DFT results

La₃Ru₂P₂O₄ [I4/mmm, No. 139]; r²SCAN; magnetic moment: 0.00 μB/formula unit
Ti5Re11 [Pm-3m]; r²SCAN; magnetic moment: 0.00 μB/formula unit